Simulation summary

crystal, functional, remark, result
a-S53Te27Si20, r²SCAN+rVV10, a learned potential made the glass, ⟨Z*⟩ of S -1.25 e; ⟨Z*⟩ of Si 2.55 e; ⟨Z*⟩ of Te 0.57 e
amorphous Ge13Sb9Te71Se7, r²SCAN+rVV10, a learned potential made the glass, ⟨Z*⟩ of Ge 2.27 e; ⟨Z*⟩ of Sb 2.87 e; ⟨Z*⟩ of Se -2.10 e; ⟨Z*⟩ of Te -0.55 e
amorphous Ta58Bi25Zn9Ti8 oxide, r²SCAN+rVV10, a learned potential made the glass, ⟨Z*⟩ of Bi 4.38 e; ⟨Z*⟩ of O -2.50 e; ⟨Z*⟩ of Ta 6.01 e; ⟨Z*⟩ of Ti 4.97 e; ⟨Z*⟩ of Zn 2.38 e
a-HfO2-Y2O3-Ta2O5 (molar ratio 74.2:19.5:6.3), r²SCAN+rVV10, a learned potential made the glass, ⟨Z*⟩ of Hf 4.87 e; ⟨Z*⟩ of O -2.46 e; ⟨Z*⟩ of Ta 5.62 e; ⟨Z*⟩ of Y 3.92 e
a-Ta2O5-TiO2-Bi2O3 (molar ratio 35.7:57.1:7.1), r²SCAN+rVV10, a learned potential made the glass, ⟨Z*⟩ of Bi 4.62 e; ⟨Z*⟩ of O -2.58 e; ⟨Z*⟩ of Ta 6.36 e; ⟨Z*⟩ of Ti 5.11 e
a-Al0.49Si0.28Hf0.23O0.82N0.62, r²SCAN+rVV10, a learned potential made the glass, ⟨Z*⟩ of Al 2.84 e; ⟨Z*⟩ of Hf 4.53 e; ⟨Z*⟩ of N -2.49 e; ⟨Z*⟩ of O -2.15 e; ⟨Z*⟩ of Si 3.20 e
amorphous Zn50Ge30In20 oxide, r²SCAN+rVV10, a learned potential made the glass, ⟨Z*⟩ of Ge 3.28 e; ⟨Z*⟩ of In 3.21 e; ⟨Z*⟩ of O -1.93 e; ⟨Z*⟩ of Zn 2.13 e
a-SnO2-Al2O3-In2O3-Ga2O3 (molar ratio 45:19.4:18.6:17.1), r²SCAN+rVV10, a learned potential made the glass, ⟨Z*⟩ of Al 2.90 e; ⟨Z*⟩ of Ga 3.03 e; ⟨Z*⟩ of In 3.30 e; ⟨Z*⟩ of O -2.03 e; ⟨Z*⟩ of Sn 3.99 e
a-Se70Ge18Te12, r²SCAN+rVV10, a learned potential made the glass, ⟨Z*⟩ of Ge 2.42 e; ⟨Z*⟩ of Se -0.75 e; ⟨Z*⟩ of Te 0.67 e
amorphous Hf52La37Al11 oxide, r²SCAN+rVV10, a learned potential made the glass, ⟨Z*⟩ of Al 2.84 e; ⟨Z*⟩ of Hf 4.78 e; ⟨Z*⟩ of La 4.19 e; ⟨Z*⟩ of O -2.48 e